Calculations on RhCo6Pt intermetallic (P-6m2) with GGA-PBEsol yield a volume of the conventional unit cell (Z = 1) of 92.13 Å³.
Calculations on CaPd2P2 (calcium palladium phosphide) (I4/mmm) with r²SCAN yield a volume of the conventional unit cell (Z = 2) of 166.8 Å³.
With DFT-LDA, we obtain for Al4P3As (Amm2) a volume of the conventional unit cell (16 atoms) of 329.6 Å³.
With r²SCAN, we obtain for LaZnPO (P4/nmm) a volume of the conventional unit cell (Z = 2) of 145.1 Å³ and a volume per atom of 18.14 Å³.
Calculations on fcc tantalum with r²SCAN yield a volume of the conventional unit cell (4 atoms) of 74.90 Å³.
With r²SCAN, we obtain for Cu3Sn2S2 (copper tin sulfide) (R-3m) a volume of the conventional unit cell (hexagonal axes, 21 atoms) of 373.8 Å³ and a volume per atom of 17.80 Å³.
Calculations on LaCu2 intermetallic (P6/mmm) with optB88-vdW yield a volume of the conventional unit cell (3 atoms) of 62.32 Å³ and a volume per atom of 20.77 Å³.
Calculations on KNa2CrO4 (potassium sodium chromium oxide) (I-42m) with r²SCAN yield a volume of the conventional unit cell (16 atoms) of 235.5 Å³.
With MS2, we obtain for Sc3InO (Pmmm) a volume of the conventional unit cell (5 atoms) of 90.16 Å³.
With GGA-PBE, we obtain for ordered NiGe0.5Si0.5 (P21/m) a volume of the conventional unit cell (8 atoms) of 103.9 Å³.
With GGA-PBE, we obtain for HfZrTiGeO8 (I-4) a volume of the conventional unit cell (Z = 2) of 259.3 Å³.
With GGA-PBEsol, we obtain for LaFeSi (lanthanum iron silicide) (P4/nmm) a volume of the conventional unit cell of 115.0 Å³ and a number of atoms in the cell of 6.
Calculations on AgIn intermetallic (R-3m) with GGA-PBE yield a volume of the conventional unit cell (hexagonal axes, Z = 3) of 128.6 Å³ and a volume per atom of 21.44 Å³.
With r²SCAN, we obtain for Sr2Ca4SeTe5 (C2/m) a volume of the conventional unit cell (24 atoms) of 796.1 Å³.
With r2SCAN+rVV10, we obtain for Ba2NiF6 (I4/mmm) a volume of the conventional unit cell of 262.1 Å³, a number of atoms in the cell of 18 and a volume per atom of 14.56 Å³.
With r²SCAN, we obtain for Li2AuF5 (C2/c) a volume of the conventional unit cell of 459.2 Å³ and a number of formula units Z of 4.